formula & symmetry & method & result \\
\hline
ZrS2I2 & C2/m & r2SCAN+rVV10 & energy above the hull (EAH) 12 meV per atom; energy of cohesion 4.12 eV atom⁻¹; ρ 4.31 g cm⁻³; formation energy with SOC -1.100 eV atom⁻¹ \\
Tl2CuNiF6 & P4/mmm & r2SCAN+U & energy above the hull (EAH) 27 meV per atom; ρ 7.77 g cm⁻³; formation energy with SOC -1.983 eV atom⁻¹ \\
Bi$_{2}$TeSI$_{2}$ & Pm & r2SCAN+rVV10 & energy above the hull (EAH) 30 meV per atom; energy of cohesion 2.69 eV atom⁻¹; ρ 6.27 g cm⁻³; formation energy with SOC -0.332 eV atom⁻¹ \\
Ag$_{2}$GeF$_{6}$ & P2$_{1}$/c & r2SCAN & energy above the hull (EAH) 6 meV per atom; energy of cohesion 3.70 eV atom⁻¹; ρ 5.22 g cm⁻³ \\